Calculated properties

| Crystal | Functional | Remark | Result |
|---|---|---|---|
| a-(In₂O₃)₀.₆₀₄(Ga₂O₃)₀.₁₂₆(ZnO)₀.₁₉₈(Al₂O₃)₀.₀₇₂ | r²SCAN+rVV10 | a learned potential made the glass | specific heat capacity in the harmonic approximation at 500 K 0.462 J/g·K; specific heat capacity in the harmonic approximation at 600 K 0.476 J/g·K |
| a-Si₄₀Se₆₀ (at.%) | r²SCAN+rVV10 | a learned potential made the glass | specific heat capacity in the harmonic approximation at 500 K 0.405 J/g·K; specific heat capacity in the harmonic approximation at 600 K 0.411 J/g·K |
| a-(PbO)₀.₅₅₁(Nb₂O₅)₀.₂₃₂(Bi₂O₃)₀.₂₁₇ | r²SCAN+rVV10 | a learned potential made the glass | specific heat capacity in the harmonic approximation at 500 K 0.305 J/g·K; specific heat capacity in the harmonic approximation at 600 K 0.313 J/g·K |
| a-Ge₅₀Te₃₃Se₁₇ | r²SCAN+rVV10 | a learned potential made the glass | specific heat capacity in the harmonic approximation at 100 K 0.205 J/g·K; specific heat capacity in the harmonic approximation at 150 K 0.236 J/g·K; specific heat capacity in the harmonic approximation at 200 K 0.250 J/g·K; specific heat capacity in the harmonic approximation at 250 K 0.258 J/g·K; specific heat capacity in the harmonic approximation at 300 K 0.262 J/g·K; specific heat capacity in the harmonic approximation at 400 K 0.266 J/g·K |
| a-(TiO₂)₀.₆₃₄(Nb₂O₅)₀.₂₄₂(SiO₂)₀.₁₂₄ | r²SCAN+rVV10 | a learned potential made the glass | specific heat capacity in the harmonic approximation at 100 K 0.222 J/g·K; specific heat capacity in the harmonic approximation at 150 K 0.347 J/g·K; specific heat capacity in the harmonic approximation at 200 K 0.446 J/g·K; specific heat capacity in the harmonic approximation at 250 K 0.522 J/g·K; specific heat capacity in the harmonic approximation at 300 K 0.580 J/g·K; specific heat capacity in the harmonic approximation at 400 K 0.657 J/g·K |
| a-Si₀.₇Ca₀.₂₄Al₀.₀₆O₀.₄₁₃N₀.₈₇₈ | r²SCAN+rVV10 | a learned potential made the glass | specific heat capacity in the harmonic approximation at 500 K 0.920 J/g·K; specific heat capacity in the harmonic approximation at 600 K 0.978 J/g·K |
| a-Sb₂₅Te₇₅ (at.%) | r²SCAN+rVV10 | a learned potential made the glass | specific heat capacity in the harmonic approximation at 500 K 0.196 J/g·K; specific heat capacity in the harmonic approximation at 600 K 0.197 J/g·K |
| a-(SiO₂)₀.₄₉₄(Al₂O₃)₀.₁₅₄(GeO₂)₀.₂₇₂(B₂O₃)₀.₀₈ | r²SCAN+rVV10 | a learned potential made the glass; the cells have voids | specific heat capacity in the harmonic approximation at 100 K 0.256 J/g·K; specific heat capacity in the harmonic approximation at 150 K 0.392 J/g·K; specific heat capacity in the harmonic approximation at 200 K 0.505 J/g·K; specific heat capacity in the harmonic approximation at 250 K 0.599 J/g·K; specific heat capacity in the harmonic approximation at 300 K 0.677 J/g·K; specific heat capacity in the harmonic approximation at 400 K 0.794 J/g·K |
| a-Si₆₉N₁₆H₁₅ (at.%, ρ = 2.211 g/cm³) | r²SCAN+rVV10 | a learned potential made the glass | specific heat capacity in the harmonic approximation at 500 K 0.947 J/g·K; specific heat capacity in the harmonic approximation at 600 K 0.990 J/g·K |
| amorphous Sb50As17Se24S9 | r²SCAN+rVV10 | a learned potential made the glass | specific heat capacity in the harmonic approximation at 100 K 0.197 J/g·K; specific heat capacity in the harmonic approximation at 150 K 0.227 J/g·K; specific heat capacity in the harmonic approximation at 200 K 0.240 J/g·K; specific heat capacity in the harmonic approximation at 250 K 0.247 J/g·K; specific heat capacity in the harmonic approximation at 300 K 0.251 J/g·K; specific heat capacity in the harmonic approximation at 400 K 0.256 J/g·K |
| a-Si (ρ = 2.378 g/cm³) | r²SCAN+rVV10 | a learned potential made the glass | specific heat capacity in the harmonic approximation at 500 K 0.817 J/g·K; specific heat capacity in the harmonic approximation at 600 K 0.838 J/g·K |
| amorphous Zr36Al26La26Ti12 oxide | r²SCAN+rVV10 | a learned potential made the glass | specific heat capacity in the harmonic approximation at 500 K 0.554 J/g·K; specific heat capacity in the harmonic approximation at 600 K 0.573 J/g·K |